Simulation summary

| Compound | Symmetry | System | Method | Remark | Result | expt. |
|---|---|---|---|---|---|---|
| La3YSc4O12 | Pm | - | r2SCAN | - | hole effective mass at 5° from the c axis 2.6 mₑ; mh* along b 3.0 mₑ; effective hole mass along a direction tilted 5° from the normal to the b–c plane 5.3 mₑ | - |
| C22H40N6NiO2 | P-1, triclinic | - | r2SCAN+rVV10 | - | hole effective mass at 4° from [1−10] 26 mₑ | - |
| KGdMnS3 | Cmcm, orthorhombic | - | r2SCAN+rVV10 | - | net magnetic moment μ 0.00 μB/atom | - |
| Ba2ZnSe2F2 | P-4m2, tetragonal | - | r2SCAN shifted to the HSE06 gap | - | n(E ⊥ c) at 589 nm 2.29; refractive index n in the crystallographic c direction at λ = 589 nm 2.17 | - |
| Ba3(VO)2(PO4)4 | P-1, triclinic | native vanadium interstitial, atomic chemical potentials pinned by the products of host decomposition | r2SCAN with HSE06 band edges | further charges may be stable | E_form at the VBM (q = +5) -5.41 eV; E_form at the VBM (q = +4) -4.54 eV; E_form at the VBM (q = +3) -3.22 eV; E_form at the VBM (q = +2) -1.45 eV; E_form at the VBM (q = +1) 0.85 eV | - |
| Ni2CuZn5 | I4/mmm, tetragonal | - | MACE-MPA-0 (machine-learned potential) | - | volume 12.8 Å³ per atom | - |
| LaPtAs | I41md, tetragonal | - | r2SCAN+rVV10 | - | volume 22.5 Å³ per atom | - |
| Ni7Ga3 | C2/m, monoclinic | - | r2SCAN | - | ρλ along the worst axis 26.0 ×10⁻¹⁶ Ω m² | - |
| Cu7Ag2 | I4/mmm, tetragonal | - | r2SCAN | - | plasma frequency ωp 8.55 eV; root-mean-square Fermi velocity 11.2 ×10⁵ m/s; resistivity–mean free path product (ρλ) 7.65 ×10⁻¹⁶ Ω m²; lowest plasma frequency ωp 8.23 eV; highest plasma frequency ωp in any direction 8.70 eV; ρλ along the most favorable axis 7.19 ×10⁻¹⁶ Ω m² | - |
| ThAl | Cmcm, orthorhombic | - | r2SCAN | - | theoretical Eg^SOC 0.00 eV | - |
| β-sodium azide | - | - | evGW0@r2SCAN | - | theoretical direct gap Eg,dir 8.113 eV | - |
| Ti5Co6Ni | Immm, orthorhombic | - | PET-MAD-S 1.6 (machine-learned potential) | - | volume 12.3 Å³ per atom | - |
| Ta2Nb3B6 | Cmmm, orthorhombic | - | r2SCAN | metallic, and in good metals electrons carry most of the heat | bulk/shear modulus ratio 1.32; longitudinal sound velocity 7.67 km s⁻¹; vt 4.71 km s⁻¹; vm 5.20 km s⁻¹; Debye temperature 701 K; κL,min 2.0 W/m·K | - |
| La2O2(O2) | C2/m, monoclinic | - | r2SCAN | - | root mean square displacement (RMSD) of La along the crystallographic a axis at 298 K 0.067 angstrom; u_rms(La) along b at 298 K 0.069 angstrom; rms displacement of La along c at 298 K 0.068 angstrom; root mean square displacement (RMSD) of O along the crystallographic a axis at 298 K 0.085 angstrom; u_rms(O) along b at 298 K 0.092 angstrom; rms displacement of O along c at 298 K 0.087 angstrom | - |
| Y2NiIr3Ga4 | P-4m2, tetragonal | - | r2SCAN | - | elastic stiffness C11 178 GPa; elastic stiffness C12 117 GPa; elastic stiffness C13 138 GPa; elastic stiffness C33 202 GPa; elastic stiffness C44 39.2 GPa; elastic stiffness C66 46.5 GPa | - |
| HfPdAl2 | P4/mmm, tetragonal | - | r2SCAN | - | electric field gradient (EFG) Vzz at hafnium nuclei 12.0 ×10²¹ V/m²; asymmetry parameter of the electric field gradient at Hf 0.00; magnitude of the Hf quadrupole coupling constant 975 MHz; highest nuclear quadrupole resonance frequency of hafnium 209 MHz; electric field gradient (EFG) Vzz at palladium nuclei 1.30 ×10²¹ V/m²; asymmetry parameter of the electric field gradient at Pd 0.00 | - |
| yttrium monobromide | R-3m, rhombohedral | - | r2SCAN+rVV10 | - | net magnetic moment μ 0.00 μB/atom | - |
| CsClF6 | R-3m, rhombohedral | - | LDA | - | B0 22 GPa | - |
| Ti2ZrSnS8 | Cm, monoclinic | - | r2SCAN+D3(BJ) | - | volume 21.3 Å³ per atom | - |
| Cmcm CaTi2O4(001) on Pm-3m BaSnO3(100) | - | - | r2SCAN+rVV10 | - | shortest distance across the interface 2.19 angstrom; interface dipole potential -0.24 eV | - |
| C6H12N2NiO6 | P21, monoclinic | (101) surface, outermost layer H (out of CH), subsurface OH3 (out of CONH3), H, a half layer of H, H, CN (out of CONH3), CN, CH, 2 H, C (out of CH) and Ni, from the bulk band edges | r2SCAN+U+rVV10 | - | surface ionization potential 4.63 eV | - |
| MgZnAsBr | P-3m1, trigonal | - | r2SCAN | - | shear modulus 14 GPa; E 35 GPa | - |
| YSF | C2/m | - | r2SCAN | - | energy above the hull (EAH) 70 meV atom⁻¹; E_coh per atom 5.93 eV atom⁻¹; volumetric mass density 3.99 g/cm³ | YSF (hexagonal β, P63/mmc): density = 3.93 g/cm³ (293 K, directly measured, not X-ray, direct density measurement) |
| ordered Ca3In0.5Ga0.5O | Fm-3m, cubic | - | PBEsol | - | volume 21.8 Å³ per atom | - |